[r2SCAN+rVV10] PtRh2Se5 [P-1]: total spin moment = 0.00 μB/formula unit